Calculated properties

| compound | symmetry | functional | unit cell volume [Å³] | number of atoms in the cell | volume per atom [Å³] |
|---|---|---|---|---|---|
| LaYB4C4 | P4/mbm, #127 | r2SCAN meta-GGA | 218.0 | 20 | 10.90 |